We ran rVV10 on Hf3S4Se2 (space group Cm, no. 8) and found that its V/N is 24 Å³/atom.
When Al2CaCu2Sc (space group P-3m1, no. 164) is calculated with LDA, the V/N is 18 Å³/atom.